Calculations on half-Heusler HfPtGe with DFT (PBEsol) yield a lowest optical-branch frequency at the BZ center (negative for an imaginary mode) of 173.2 cm⁻¹ and a Δn (n_e − n_o) of 0.000. With PET-OMat-S (machine-learned potential), we obtain for MoWC2 [P-3m1] a cell volume per atom of 10.6 Å³/atom. With PBEsol+DMFT at 600 K, we obtain for LaAcTi2O6 [R32] (double counting: following, kelvin: 600) a magnetic-ion character at the poorer band edge in DMFT, set to 0 if gapless or if a wide band determines the gap of 0.0 %. Calculations on an ultrathin sheet of hexagonal BiTeCl [P6₃mc] (4 layers) with SevenNet-0+D3(BJ) (machine-learned potential) yield a cleaving energy of 0.26 J m⁻². Calculations on tetragonal GeO₂ [I4₁/amd] with rigid-ion Morse (force field) yield an E − E_rutile of 30.57 meV/atom. Calculations on monoclinic InGaO₃ (-1.6% biaxial strain in the (001) plane) with DFT (PBEsol) yield a ΔE vs. the undeformed cell of 5.823 meV/atom and a ⟨σ_∥⟩ (tension positive) of -4.441 GPa. With DFT (r2SCAN), we obtain for skutterudite YOs₄P₁₂ a heat of formation of -0.66 eV atom⁻¹. With optB88-vdW, we obtain for L10 PtZn [P4/mmm] (at 7.5 GPa) a lowest optical-branch frequency at the BZ center (negative for an imaginary mode) of 163.4 cm⁻¹. Calculations on trigonal Al₃P₂N [P3m1] with DFT (PBEsol) yield a Hill-averaged shear modulus G_H of 47.86 GPa, a Young's modulus (Voigt–Reuss–Hill average) of 124.2 GPa, a C11 of 163.0 GPa, a C12 of 66.81 GPa, a C13 of 59.34 GPa and a C33 of 232.8 GPa. Calculations on high-temperature V₃O₅ [C2/c] with r²SCAN+U yield a crystal density of 4.72 g/cm³ and a N(E_F) of 0.113 per eV per atom. Measurements on V3O5 (P2/c) find a density of 4.73 g/cm³. With r²SCAN+rVV10, we obtain for monoclinic LiPbO(OH) [Pc] a magnetic moment of 0.00 μ_B/atom. Calculations on monoclinic CuOsO₃ [C2/m] with DFT (r2SCAN) yield a heat of formation of -0.80 eV atom⁻¹. With DFT (PBEsol), we obtain for CoCuAl3 [P3m1] a cell volume per atom of 13.8 Å³/atom. Calculations on orthorhombic Cs₂Li₃Mn₃O₈ [F222] with r²SCAN+U (remark: the magnetic order is undecided) yield a highest magnetic moment on any atom of 3.02 Bohr magnetons, a magnetization of 0.07 T and an energy by which FM order is favored over the best competing order of -138 meV per magnetic atom. Calculations on trigonal Pt₂Si₃C₃Sn₂ [P3m1] with DFT (PBE) yield a DOS within ~0.4 eV of E_F of 0.258 states/eV per atom. Calculations on rhombohedral ZrTa₃O₆ [R3̄] with DFT (r2SCAN) yield a calculated minimum direct band gap of 1.49 eV.